Calculated properties

| Crystal | Symmetry | Case | Theory | Remark | Result |
|---|---|---|---|---|---|
| La5RuSe4 | I4/m | - | r2SCAN+rVV10 | - | elastic constant C16 13.6 GPa |
| L12 Pt3Sn | Pm-3m | +1% biaxial strain in the (001) plane | PET-OMat-S (machine-learned potential) | without LO-TO splitting | highest optical phonon frequency at Γ 166 cm^-1 |
| BaSiP2 | I-42d | - | r2SCAN+rVV10 shifted to the HSE06 gap | - | calculated blueshift of the absorption onset from the bandgap 0.95 eV; energy at which direct absorption first reaches 10 per micrometre 2.98 eV; linear absorption coefficient (direct transitions, 589 nm) 0.39 per μm; photovoltaic efficiency limit of a 0.5 μm film from direct optical transitions 11.4 % |
| rhombohedral CdCN2(01-12) deposited on α-B6O(01-12) | - | - | r2SCAN+rVV10 | - | work of separation (WoS) 2.12 J/m²; shortest nearest-neighbor distance across the interface 1.47 Å; interface dipole (ID) -2.28 eV |
| BiSbTe | Pnma | - | r2SCAN+rVV10 | - | square root of the per-axis mean-square displacement (MSD) of Bi at 298 K 0.127 Å; square root of the per-axis mean-square displacement (MSD) of Sb at 298 K 0.124 Å; square root of the per-axis mean-square displacement (MSD) of Te at 298 K 0.119 Å |
| bismuth indate (BiInO3) | Pna21 | Sn dopant on a Bi site (SnBi), in the growth limit that most favours this defect | r2SCAN with HSE06 band edges | - | formation energy ΔEf with the Fermi level at the center of the bandgap 1.39 eV |
| Sr2OsH6 (111) | Fm-3m | top layer Sr, then 3 H, from the bulk band edges | hybrid DFT (HSE06) | - | surface IP 3.94 eV |
| MoIr3Al2 | P4/mmm | - | hybrid DFT (HSE06) | - | volume 13.7 Å^3/atom |
| Pb2(PO4)I | P21/c | - | DFT (r2SCAN) | - | volume 20.3 Å^3/atom |
| C14H19NO5 | P1 | - | r2SCAN+rVV10 | - | hole mass mh at 21 degrees from [111] 3.6 m0; hole effective mass at 4 degrees from the crystallographic a direction 13 m0 |
| ScRh6GeP3 | P-6 | - | DFT (r2SCAN) | - | average interband ε₂ between 800 and 2500 nm 32 |
| AgAuZnSiSe4 | I-4 | - | HISS+SOC | without LO-TO splitting | highest optical phonon frequency at Γ 427 cm^-1 |